Simulation summary

compound & symmetry & system & method & remark & ΔEf [eV] \\
\hline
Pt2Ni3B2 & C2/m & neutral B vacancy, 35-atom cell, from the pure elements & DFT-PBEsol & - & 1.29 \\
TiHf2NbC4 & P2/m & neutral Hf on the Nb site (Hf_{Nb}), 32-atom supercell, referenced to the pure elements & MACE-MPA-0 (machine-learned potential) & - & -0.61 \\
Ga2Al5As7 & Cm & neutral Al vacancy (V_{Al}) (site 2 of 5), 42-atom supercell, referenced to the pure elements & MACE-MPA-0 (machine-learned potential) & - & 3.05 \\
MgPd2Ga & P63/mmc & neutral Pd-on-Ga antisite, 32-atom cell, from the pure elements & TM & doubtful: it includes the strain energy of another functional's geometry & 1.49 \\
ScMn6GaGe5 & P-6m2 & neutral Ge vacancy (site 1 of 4), 39-atom cell, from the pure elements & DFT (LDA) & doubtful: it includes the strain energy of another functional's geometry & 3.84 \\
Ta3Mo3Al2C4 & P-3m1 & neutral Ta vacancy (V_{Ta}) (3-fold site), 48-atom supercell, referenced to the pure elements & DFT (r2SCAN) & - & 3.06 \\
ordered TaW0.5Mo0.5N2 & P2/m & neutral Ta vacancy (V_{Ta}) (site 2 of 2), 32-atom supercell, referenced to the pure elements & DFT (LDA) & doubtful: it includes the strain energy of another functional's geometry & 3.00 \\
WMoCuAl5 & P4/mmm & neutral Al on the W site (Al_{W}), 32-atom supercell, referenced to the pure elements & MACE-MPA-0 (machine-learned potential) & - & 0.56 \\
SrNi5As3 & Cmcm & neutral Sr vacancy, Sr-rich & DFT (r2SCAN) & - & 3.17 \\
Rb2TeSe4 & C2/m & neutral Se vacancy (V_{Se}), Se-rich growth conditions & r2SCAN+rVV10 & - & 0.77 \\
ScRuRh2B & P4/mmm & neutral Ru vacancy, 30-atom cell, from the pure elements & DFT (r2SCAN) & - & 0.76 \\
Nb2CrIr9 & P4/mmm & neutral Nb vacancy, 48-atom cell, from the pure elements & SevenNet-l3i5 (machine-learned potential) & - & 3.25 \\
Hf3TiSe6Te2 & P2/m & neutral Se vacancy (next to 2 Hf and 1 Ti), 24-atom cell, from the pure elements & r2SCAN+D3(BJ) & - & 3.77 \\
Sr3Au9Ag2 & C2/m & neutral Ag on the Au site (Ag_{Au}) (8-fold site), 28-atom supercell, referenced to the pure elements & MS-B86bl & doubtful: it includes the strain energy of another functional's geometry & 0.32 \\
Ag2CuSnSe4 & I-42m & neutral Se on the Sn site (Se_{Sn}), 32-atom supercell, referenced to the pure elements & r2SCAN+SOC & doubtful: it includes the strain energy of another functional's geometry & 2.39 \\
L10 manganese aluminum & - & neutral Al vacancy (V_{Al}), Al-rich growth conditions & DFT (r2SCAN) & - & 2.75 \\